cubic Ra<sub>2</sub>ZnReO<sub>6</sub> [No. 225]
functional: r2SCAN meta-GGA
unsigned on-site spin magnetic moment (Re, w/ SOC): 0.45 μ_B
net spin moment with SOC: 0.96 μB per formula unit

ZnMnSnSe4 [Imma]
functional: r2SCAN meta-GGA
unsigned on-site spin magnetic moment (Mn, w/ SOC): 4.31 μ_B

orthorhombic BaEuMgSb<sub>2</sub> [No. 36]
functional: r²SCAN+rVV10
unsigned on-site spin magnetic moment (Eu, w/ SOC): 6.84 μ_B
net spin moment with SOC: 6.96 μB per formula unit

CoNi2Pt9 [P4/mmm]
functional: r2SCAN meta-GGA
unsigned on-site spin magnetic moment (Co, w/ SOC): 2.29 μ_B
unsigned on-site spin magnetic moment (Ni, w/ SOC): 0.98 μ_B
unsigned on-site spin magnetic moment (Pt, w/ SOC): 0.23 μ_B
net spin moment with SOC: 6.06 μB per formula unit

trigonal KPuSnF<sub>6</sub> [No. 143]
functional: r²SCAN+U
unsigned on-site spin magnetic moment (Pu, w/ SOC): 4.35 μ_B

orthorhombic Ti<sub>12</sub>Al<sub>3</sub>Sb [No. 47]
functional: r2SCAN meta-GGA
unsigned on-site spin magnetic moment (Ti, w/ SOC): 0.76 μ_B
net spin moment with SOC: 13.53 μB per formula unit

Ba2SrSbO6 [R-3]
functional: r2SCAN meta-GGA
unsigned on-site spin magnetic moment (O, w/ SOC): 0.16 μ_B
net spin moment with SOC: 1.00 μB per formula unit

orthorhombic ScCoSn [No. 62]
functional: r2SCAN meta-GGA
unsigned on-site spin magnetic moment (Co, w/ SOC): 1.37 μ_B

orthorhombic Tl<sub>2</sub>CuCoO<sub>4</sub> [No. 70]
functional: r²SCAN+U+rVV10
unsigned on-site spin magnetic moment (Co, w/ SOC): 1.70 μ_B

trigonal Rb<sub>3</sub>Cu<sub>2</sub>HgF<sub>9</sub> [No. 164]
functional: r2SCAN meta-GGA
unsigned on-site spin magnetic moment (Cu, w/ SOC): 0.76 μ_B
net spin moment with SOC: 1.99 μB per formula unit

monoclinic Ra<sub>3</sub>TcO<sub>6</sub> [No. 12]
functional: r2SCAN meta-GGA
unsigned on-site spin magnetic moment (Tc, w/ SOC): 0.51 μ_B

InNpO4 [Cmmm]
functional: r²SCAN+U
unsigned on-site spin magnetic moment (Np, w/ SOC): 1.67 μ_B